Calculated properties

[HSE06] Na9In6VS16 (No. 3): unit cell volume = 825.6 Å³, number of formula units Z = 1